{"formula": "NiScO3", "sg": "R3, rhombohedral", "xc": "r²SCAN+U", "volume [Å^3/atom]": 10.2}